DFT results

According to PET-MAD-S 1.6 (machine-learned potential), K2NaAu3Sb2 (No. 166) has a unit cell volume (hexagonal axes) of 704.7 Å³ and a number of formula units Z of 3.
At the DFT (r2SCAN) level, Ag6SeSCl2 (No. 1) shows a conventional cell volume of 215.4 Å³ and a number of formula units Z of 1.
At the DFT (r2SCAN) level, SrSi(BO3)2 (No. 72) shows a unit cell volume of 492.0 Å³, a number of formula units Z of 4 and a volume per atom of 12.30 Å³.
At the rigid-ion Morse (force field) level, CaZrO3 (No. 161) shows a unit-cell volume (hexagonal axes, Z = 6) of 398.8 Å³ and a volume per atom of 13.29 Å³.
According to SevenNet-0 (machine-learned potential), Nb3Mo2CN4 (No. 38) has a cell volume V (20 atoms) of 217.3 Å³.
At the DFT (r2SCAN) level, Ta2O3 (No. 148) shows a unit cell volume (hexagonal axes, 60 atoms) of 816.6 Å³.
According to DFT (r2SCAN), Y4AlSb (No. 216) has a cell volume of 2729 Å³ and a number of formula units Z of 16.
At the SevenNet-0 (machine-learned potential) level, Sr5Te3SSe (No. 8) shows a unit-cell volume (20 atoms) of 693.6 Å³.